Calculated properties

Compound	Space group	Method	Result
FeGa2Se3S	P1	r2SCAN meta-GGA	electron density-of-states effective mass 3.0 mₑ; conduction-band effective DOS at 300 K 1.3e+20 per cm³; CB1–CB2 separation within the CBM spin channel 0.45 eV; hole effective mass 5.3 mₑ; hole density-of-states effective mass 8.1 mₑ; 300 K effective density of valence-band states NV 5.7e+20 per cm³
tetragonal Rb4Hg3Cl10	I4/mmm	r2SCAN+rVV10	electron density-of-states effective mass 0.43 mₑ; conduction-band effective DOS at 300 K 7.2e+18 per cm³; energy separation to the next conduction band 1.02 eV; hole effective mass 0.75 mₑ; hole density-of-states effective mass 1.2 mₑ; 300 K effective density of valence-band states NV 3.2e+19 per cm³
monoclinic Rb2NpCl2F4	C2/m	r2SCAN+rVV10	electron density-of-states effective mass 27 mₑ; conduction-band effective DOS at 300 K 3.5e+21 per cm³; CB1–CB2 separation within the CBM spin channel 0.13 eV; exchange splitting between the conduction band minima of the two spin channels 0.68 eV; hole density-of-states effective mass 24 mₑ; 300 K effective density of valence-band states NV 3e+21 per cm³
triclinic Cs2MoI4Cl2	P-1	r2SCAN+U+rVV10	electron density-of-states effective mass 1.4 mₑ; conduction-band effective DOS at 300 K 4e+19 per cm³; CB1–CB2 separation within the CBM spin channel 2.07 eV; exchange splitting between the conduction band minima of the two spin channels 2.99 eV; hole effective mass 1.5 mₑ; hole density-of-states effective mass 3.7 mₑ
triclinic Li2CrV(PO4)2(OH)2	P-1	r2SCAN+U	electron density-of-states effective mass 7.7 mₑ; conduction-band effective DOS at 300 K 5.3e+20 per cm³; CB1–CB2 separation within the CBM spin channel 0.99 eV; exchange splitting between the conduction band minima of the two spin channels 1.25 eV; hole effective mass 9.4 mₑ; hole density-of-states effective mass 8.6 mₑ
hexagonal Li10N3I	P-6m2	r2SCAN meta-GGA	electron density-of-states effective mass 0.42 mₑ; conduction-band effective DOS at 300 K 6.8e+18 per cm³; energy separation to the next conduction band 2.16 eV; hole effective mass 1.9 mₑ; hole density-of-states effective mass 2.8 mₑ; 300 K effective density of valence-band states NV 1.2e+20 per cm³
orthorhombic Rb2CuPS4	Fddd	r2SCAN+rVV10	electron density-of-states effective mass 2.3 mₑ; conduction-band effective DOS at 300 K 8.8e+19 per cm³; energy separation to the next conduction band 0.18 eV; hole effective mass 2.1 mₑ; hole density-of-states effective mass 3.2 mₑ; 300 K effective density of valence-band states NV 1.4e+20 per cm³
orthorhombic ordered LiGe0.5Si0.5Se2	Pmn2_1	r2SCAN meta-GGA	electron density-of-states effective mass 0.59 mₑ; conduction-band effective DOS at 300 K 1.1e+19 per cm³; energy separation to the next conduction band 0.20 eV; hole effective mass 0.39 mₑ; hole density-of-states effective mass 2.0 mₑ; 300 K effective density of valence-band states NV 7.2e+19 per cm³
orthorhombic Na3MnOS3	Cmc2_1	r2SCAN meta-GGA	electron density-of-states effective mass 1.8 mₑ; conduction-band effective DOS at 300 K 6e+19 per cm³; CB1–CB2 separation within the CBM spin channel 0.04 eV; exchange splitting between the conduction band minima of the two spin channels 0.68 eV; hole effective mass 7.3 mₑ; hole density-of-states effective mass 3.8 mₑ
RbYb(SO4)2	P2/c	r2SCAN meta-GGA	electron density-of-states effective mass 22 mₑ; conduction-band effective DOS at 300 K 2.7e+21 per cm³; CB1–CB2 separation within the CBM spin channel 0.00 eV; hole effective mass 19 mₑ; hole density-of-states effective mass 8.6 mₑ; 300 K effective density of valence-band states NV 6.3e+20 per cm³
cubic Cs2KMoBr6	Fm-3m	r2SCAN+U+rVV10	electron density-of-states effective mass 1.3 mₑ; conduction-band effective DOS at 300 K 3.8e+19 per cm³; CB1–CB2 separation within the CBM spin channel 0.14 eV; hole effective mass 2.8 mₑ; hole density-of-states effective mass 3.5 mₑ; 300 K effective density of valence-band states NV 1.7e+20 per cm³
LaCuMg2Se4	Cmcm	r2SCAN meta-GGA	electron density-of-states effective mass 0.43 mₑ; conduction-band effective DOS at 300 K 7e+18 per cm³; energy separation to the next conduction band 0.40 eV; hole effective mass 1.2 mₑ; hole density-of-states effective mass 1.7 mₑ; 300 K effective density of valence-band states NV 5.6e+19 per cm³
CaV2TeO8	C2/m	r2SCAN meta-GGA	electron density-of-states effective mass 1.8 mₑ; conduction-band effective DOS at 300 K 6.1e+19 per cm³; energy separation to the next conduction band 0.41 eV; hole effective mass 4.0 mₑ; hole density-of-states effective mass 5.6 mₑ; 300 K effective density of valence-band states NV 3.3e+20 per cm³
triclinic C6H8O4	P-1	r2SCAN+rVV10	electron density-of-states effective mass 6.6 mₑ; conduction-band effective DOS at 300 K 4.3e+20 per cm³; energy separation to the next conduction band 2.90 eV; hole effective mass 5.1 mₑ; hole density-of-states effective mass 4.5 mₑ; 300 K effective density of valence-band states NV 2.4e+20 per cm³
rhombohedral GdGePO	R-3m	r2SCAN+rVV10	electron density-of-states effective mass 2.3 mₑ; conduction-band effective DOS at 300 K 8.5e+19 per cm³; CB1–CB2 separation within the CBM spin channel 0.01 eV; hole effective mass 0.86 mₑ; hole density-of-states effective mass 1.7 mₑ; 300 K effective density of valence-band states NV 5.8e+19 per cm³
monoclinic Co2(OH)3Cl	C2/m	r2SCAN+U	electron density-of-states effective mass 27 mₑ; conduction-band effective DOS at 300 K 3.6e+21 per cm³; CB1–CB2 separation within the CBM spin channel 0.01 eV; exchange splitting between the conduction band minima of the two spin channels 0.01 eV; hole effective mass 2.3 mₑ; hole density-of-states effective mass 1.5 mₑ
orthorhombic In5S5Br	Pmn2_1	r2SCAN meta-GGA	electron density-of-states effective mass 1.5 mₑ; conduction-band effective DOS at 300 K 4.5e+19 per cm³; energy separation to the next conduction band 0.00 eV; hole effective mass 0.83 mₑ; hole density-of-states effective mass 1.3 mₑ; 300 K effective density of valence-band states NV 3.5e+19 per cm³
tetragonal InO	I4/mmm	r2SCAN meta-GGA	electron density-of-states effective mass 0.18 mₑ; conduction-band effective DOS at 300 K 1.9e+18 per cm³; energy separation to the next conduction band 3.69 eV; hole effective mass 0.34 mₑ; hole density-of-states effective mass 1.4 mₑ; 300 K effective density of valence-band states NV 4.4e+19 per cm³
tetragonal AgHg2GaTe4	I-42m	r2SCAN+rVV10	electron density-of-states effective mass 0.025 mₑ; conduction-band effective DOS at 300 K 9.7e+16 per cm³; energy separation to the next conduction band 1.90 eV; hole effective mass 0.55 mₑ; hole density-of-states effective mass 1.1 mₑ; 300 K effective density of valence-band states NV 3e+19 per cm³
cubic Cs2LiIrF6	Fm-3m	r2SCAN meta-GGA	electron density-of-states effective mass 5.1 mₑ; conduction-band effective DOS at 300 K 2.9e+20 per cm³; energy separation to the next conduction band 0.31 eV; hole effective mass 14 mₑ; hole density-of-states effective mass 33 mₑ; 300 K effective density of valence-band states NV 4.8e+21 per cm³
K2BeO2	P21/c	r2SCAN meta-GGA	electron density-of-states effective mass 0.48 mₑ; conduction-band effective DOS at 300 K 8.2e+18 per cm³; energy separation to the next conduction band 2.05 eV; hole effective mass 6.1 mₑ; hole density-of-states effective mass 22 mₑ; 300 K effective density of valence-band states NV 2.5e+21 per cm³
orthorhombic RbCeCdTe3	Cmcm	r2SCAN+rVV10	electron density-of-states effective mass 22 mₑ; conduction-band effective DOS at 300 K 2.6e+21 per cm³; CB1–CB2 separation within the CBM spin channel 0.00 eV; hole density-of-states effective mass 29 mₑ; 300 K effective density of valence-band states NV 4e+21 per cm³; energy offset ΔE to the next same-spin valence band 0.00 eV
tetragonal Cs2NpSe2Br2	I4/mmm	r2SCAN+rVV10	electron density-of-states effective mass 9.4 mₑ; conduction-band effective DOS at 300 K 7.3e+20 per cm³; CB1–CB2 separation within the CBM spin channel 0.01 eV; hole effective mass 0.68 mₑ; hole density-of-states effective mass 1.6 mₑ; 300 K effective density of valence-band states NV 5.1e+19 per cm³
trigonal NaCoAsCl6	P312	r2SCAN+U	electron density-of-states effective mass 15 mₑ; conduction-band effective DOS at 300 K 1.5e+21 per cm³; CB1–CB2 separation within the CBM spin channel 0.58 eV; hole effective mass 5.2 mₑ; hole density-of-states effective mass 5.9 mₑ; 300 K effective density of valence-band states NV 3.6e+20 per cm³
cubic Sr2GaRuO6	Fm-3m	r2SCAN meta-GGA	electron density-of-states effective mass 2.4 mₑ; conduction-band effective DOS at 300 K 9.1e+19 per cm³; CB1–CB2 separation within the CBM spin channel 0.42 eV; hole effective mass 1.9 mₑ; hole density-of-states effective mass 3.1 mₑ; 300 K effective density of valence-band states NV 1.3e+20 per cm³
monoclinic KMnHP3O10	C2/c	r2SCAN+U	electron density-of-states effective mass 1.7 mₑ; conduction-band effective DOS at 300 K 5.7e+19 per cm³; CB1–CB2 separation within the CBM spin channel 0.99 eV; hole effective mass 4.5 mₑ; hole density-of-states effective mass 4.1 mₑ; 300 K effective density of valence-band states NV 2.1e+20 per cm³
rhombohedral Lu3Mg2VS8	R-3m	r2SCAN meta-GGA	electron density-of-states effective mass 2.4 mₑ; conduction-band effective DOS at 300 K 9.3e+19 per cm³; CB1–CB2 separation within the CBM spin channel 1.00 eV; hole effective mass 5.3 mₑ; hole density-of-states effective mass 5.7 mₑ; 300 K effective density of valence-band states NV 3.4e+20 per cm³
BaTb2Te4	Pnma	r2SCAN+rVV10	electron density-of-states effective mass 0.51 mₑ; conduction-band effective DOS at 300 K 9.2e+18 per cm³; energy separation to the next conduction band 0.22 eV; hole effective mass 0.52 mₑ; hole density-of-states effective mass 0.82 mₑ; 300 K effective density of valence-band states NV 1.9e+19 per cm³
tetragonal KAtBr4	I4/mcm	r2SCAN+rVV10	electron density-of-states effective mass 2.0 mₑ; conduction-band effective DOS at 300 K 7.3e+19 per cm³; energy separation to the next conduction band 0.00 eV; hole effective mass 11 mₑ; hole density-of-states effective mass 17 mₑ; 300 K effective density of valence-band states NV 1.7e+21 per cm³
monoclinic BiAmO3	C2/m	r2SCAN meta-GGA	electron density-of-states effective mass 6.8 mₑ; conduction-band effective DOS at 300 K 4.5e+20 per cm³; CB1–CB2 separation within the CBM spin channel 0.00 eV; hole effective mass 4.1 mₑ; hole density-of-states effective mass 7.6 mₑ; 300 K effective density of valence-band states NV 5.2e+20 per cm³
C15H18N4	P-1	r2SCAN+rVV10	electron density-of-states effective mass 7.9 mₑ; conduction-band effective DOS at 300 K 5.5e+20 per cm³; energy separation to the next conduction band 0.08 eV; hole effective mass 6.1 mₑ; hole density-of-states effective mass 4.7 mₑ; 300 K effective density of valence-band states NV 2.6e+20 per cm³
monoclinic AgCrF4	P2_1/c	r2SCAN+U	electron density-of-states effective mass 2.7 mₑ; conduction-band effective DOS at 300 K 1.1e+20 per cm³; CB1–CB2 separation within the CBM spin channel 0.38 eV; exchange splitting between the conduction band minima of the two spin channels 0.65 eV; hole effective mass 3.4 mₑ; hole density-of-states effective mass 2.3 mₑ